FeCo4Ga (C2/m, monoclinic) by r2SCAN -> calculated band gap 0.00 eV
BaGa2(P2O7)2 (P-1) by HSE06 -> calculated band gap 6.95 eV
LiCu2Al (Fm-3m, cubic) by r2SCAN -> calculated band gap 0.00 eV
SrPtGa3 (Cmcm, orthorhombic) by GAM -> calculated band gap 0.00 eV
Os2NBr8 (P-1, triclinic) by r2SCAN+rVV10 -> calculated band gap 0.16 eV
ordered TaW0.5Mo0.5Se4 (P-6m2, hexagonal), +1.6% [11-20] uniaxial strain, lateral dimensions fixed by HSE06+D3(BJ) -> calculated band gap 0.00 eV
Ca2RuP4 (Pbca) by HSE06 -> calculated band gap 1.00 eV
Tl3BiSc2Te6 (C2/m) by HSE06 -> calculated band gap 0.56 eV
C3Ge12Si (R3m, rhombohedral) by r2SCAN -> calculated band gap 0.00 eV
HfTiMoPt (P4mm) by PBEsol+DMFT -> calculated band gap 0.00 eV
ThNBr (P4/nmm), -1.5% biaxial strain in the (001) plane, other dimensions held by r2SCAN -> calculated band gap 2.83 eV
TiTeSe2S2 (P-1, triclinic) by HSE06+D3(BJ) -> calculated band gap 0.23 eV